r2SCAN predicts that IrNiFeTa (Pmmm) (remark: metallic, and in good metals electrons carry most of the heat) has a Pugh ratio (K/G) of 1.97, a longitudinal sound velocity vL of 5.23 km/s, a sound velocity vT (shear mode) of 2.88 km/s, an average speed of sound of 3.21 km/s, a θD of 403 K and a lower limit of lattice thermal conductivity of 1.1 W/(m K). r2SCAN+rVV10 gives C14H24N6Rb2 (P-1) a Pugh ratio (K/G) of 2.01, a longitudinal sound velocity vL of 3.82 km/s, a sound velocity vT (shear mode) of 2.09 km/s, an average speed of sound of 2.33 km/s, a θD of 336 K and a lower limit of lattice thermal conductivity of 1.0 W/(m K). r2SCAN gives ZrNiSrS3 (Cmcm) a Pugh ratio (K/G) of 2.03, a longitudinal sound velocity vL of 5.29 km/s, a sound velocity vT (shear mode) of 2.88 km/s, an average speed of sound of 3.22 km/s, a θD of 356 K and a lower limit of lattice thermal conductivity of 0.85 W/(m K). r2SCAN predicts that Cr2SrP2 (I4/mmm) (remark: metallic, and in good metals electrons carry most of the heat) has a Pugh ratio (K/G) of 1.68, a longitudinal sound velocity vL of 5.10 km/s, a sound velocity vT (shear mode) of 2.94 km/s, an average speed of sound of 3.26 km/s, a θD of 365 K and a lower limit of lattice thermal conductivity of 0.86 W/(m K).